compound & space group & system & method & remark & result \\
\hline
ScZr14Nb & Amm2 & - & DFT-r2SCAN & - & E above hull 86 meV per atom; crystal binding energy relative to isolated atoms 5.56 eV/atom; DOS at the Fermi level 1.14 per eV per atom; γ_band 42.9 mJ/(mol K²); density 6.37 g/cc \\
Ti4SiN3 & P63/mmc & - & DFT-r2SCAN & - & S_vib at 50 K 3.2 J/(mol K); S_vib at 100 K 23.2 J/(mol K); S_vib at 200 K 80.8 J/(mol K); S_vib at 298 K 135.2 J/(mol K); S_vib at 600 K 254.4 J/(mol K); S_vib at 1000 K 352.0 J/(mol K) \\
SrZnZr₂N₄ & Cmcm & - & DFT-r2SCAN & - & S_vib at 50 K 11.2 J/(mol K); S_vib at 100 K 44.8 J/(mol K); S_vib at 200 K 114.4 J/(mol K); S_vib at 298 K 172.8 J/(mol K); S_vib at 600 K 295.2 J/(mol K); S_vib at 1000 K 392.8 J/(mol K) \\
A15 Mo₃Sn & - & - & PBEsol+DMFT & - & Sommerfeld coefficient γ 6.412 mJ/(mol K²) \\
glassy Ge₂₇Te₂₆Se₂₆S₂₁ (at.%) & - & - & r²SCAN+rVV10 & a learned potential made the glass & S_vib(300 K) 4.76 k_B per atom; zero point energy EZP 30.0 meV per atom \\
MgAg14In & Amm2 & - & DFT-r2SCAN & - & E above hull 16 meV per atom; crystal binding energy relative to isolated atoms 2.80 eV/atom; DOS at the Fermi level 0.32 per eV per atom; γ_band 12.2 mJ/(mol K²); density 9.70 g/cc \\
Ba₂YbIrO₆ & Fm3̄m & - & DFT-r2SCAN & - & E above hull 0.0 meV per atom; crystal binding energy relative to isolated atoms 5.57 eV/atom; DOS at the Fermi level 0.29 per eV per atom; γ_band 6.9 mJ/(mol K²); density 8.53 g/cc; ΔEf with SOC -2.566 eV/atom \\
Sr₅LaAg₆ & Immm & - & DFT-r2SCAN & - & E above hull 48 meV per atom; crystal binding energy relative to isolated atoms 2.75 eV/atom; DOS at the Fermi level 0.77 per eV per atom; γ_band 21.7 mJ/(mol K²); density 5.81 g/cc \\
Mg₈Ir₂Bi₃ & Cmmm & - & DFT-r2SCAN & - & E above hull 125 meV per atom; crystal binding energy relative to isolated atoms 2.90 eV/atom; DOS at the Fermi level 0.34 per eV per atom; γ_band 10.3 mJ/(mol K²); density 6.71 g/cc; ΔEf with SOC -0.197 eV/atom \\
YRh₂Zn₃ & P6/mmm & - & DFT-r2SCAN & - & E above hull 0.0 meV per atom; crystal binding energy relative to isolated atoms 3.83 eV/atom; DOS at the Fermi level 0.49 per eV per atom; γ_band 6.90 mJ/(mol K²); density 8.23 g/cc \\
CrUSe₃ & Pnma & - & DFT-r2SCAN & - & E above hull 0.0 meV per atom; crystal binding energy relative to isolated atoms 4.58 eV/atom; DOS at the Fermi level 0.46 per eV per atom; γ_band 5.40 mJ/(mol K²); density 7.70 g/cc; ΔEf with SOC -1.263 eV/atom \\
melt-quenched amorphous W₆₂Ni₁₄Nb₁₃Mo₁₁ (at.%) & - & - & DFT-r2SCAN & a learned potential made the glass; some cells are partly ordered & DOS at the Fermi level 0.78 per eV per atom; bare electronic specific heat coefficient 2.2 ×10⁻⁴ k_B/K per atom \\
RbZn₄As₃ & P4/mmm & - & DFT-r2SCAN & - & S_vib at 50 K 56.8 J/(mol K); S_vib at 100 K 141.6 J/(mol K); S_vib at 200 K 260.0 J/(mol K); S_vib at 298 K 336.0 J/(mol K); S_vib at 600 K 472.8 J/(mol K); S_vib at 1000 K 573.6 J/(mol K) \\
La₈PtIn₂ & C2/m & - & DFT-r2SCAN & - & E above hull 34 meV per atom; crystal binding energy relative to isolated atoms 4.32 eV/atom; DOS at the Fermi level 0.87 per eV per atom; γ_band 22.5 mJ/(mol K²); density 7.24 g/cc; ΔEf with SOC -0.501 eV/atom \\
Mg3TaPt12 & P4/mmm & - & DFT-r2SCAN & - & E above hull 4 meV per atom; crystal binding energy relative to isolated atoms 5.77 eV/atom; DOS at the Fermi level 0.72 per eV per atom; γ_band 27.0 mJ/(mol K²); density 17.64 g/cc; ΔEf with SOC -0.664 eV/atom \\
Ta₅VPd₂ & P4̄m2 & - & PBEsol+DMFT & - & Sommerfeld coefficient γ 25.400 mJ/(mol K²) \\
BaAu₁₀Sn & Pmmm & - & DFT-r2SCAN & - & E above hull 58 meV per atom; crystal binding energy relative to isolated atoms 3.50 eV/atom; DOS at the Fermi level 0.35 per eV per atom; γ_band 10.1 mJ/(mol K²); density 14.37 g/cc; ΔEf with SOC -0.209 eV/atom \\
Tl4SiS4 & Cc & - & r²SCAN+rVV10 & - & S_vib at 50 K 108.9 J/(mol K); S_vib at 100 K 202.5 J/(mol K); S_vib at 200 K 324.9 J/(mol K); S_vib at 298 K 405.0 J/(mol K); S_vib at 600 K 555.3 J/(mol K); S_vib at 1000 K 668.7 J/(mol K) \\
NaCuNiSe₂ & Cm & - & PBEsol+DMFT & - & Sommerfeld coefficient γ 15.105 mJ/(mol K²) \\
RuIrF₆ & P312 & - & DFT-r2SCAN & - & S_vib at 50 K 12.0 J/(mol K); S_vib at 100 K 44.8 J/(mol K); S_vib at 200 K 113.6 J/(mol K); S_vib at 298 K 172.0 J/(mol K); S_vib at 600 K 295.2 J/(mol K); S_vib at 1000 K 393.6 J/(mol K) \\
AgZnCrF₆ & P3̄1c & - & r²SCAN+U & - & constant-volume heat capacity (Cv, 50 K) 47.7 J/(mol K); constant-volume heat capacity (Cv, 100 K) 99.0 J/(mol K); constant-volume heat capacity (Cv, 200 K) 162.0 J/(mol K); constant-volume heat capacity (Cv, 298 K) 189.9 J/(mol K); constant-volume heat capacity (Cv, 600 K) 215.1 J/(mol K); constant-volume heat capacity (Cv, 1000 K) 220.5 J/(mol K) \\
niobium monosulfide (NbS) & P6̄m2 & -1% (101̄0) biaxial strain & PBEsol+DMFT & - & Sommerfeld coefficient γ 3.594 mJ/(mol K²) \\
TiNbWAl & P4mm & - & DFT-r2SCAN & - & E above hull 43 meV per atom; crystal binding energy relative to isolated atoms 5.92 eV/atom; DOS at the Fermi level 0.53 per eV per atom; γ_band 5.00 mJ/(mol K²); density 8.87 g/cc; ΔEf with SOC -0.238 eV/atom \\
Ti₂NiAl₃ & P6₃/mmc & (101̄0) surface plane, thickness t = 4.4 Å & PBEsol+DMFT & - & Sommerfeld coefficient γ 21.948 mJ/(mol K²) \\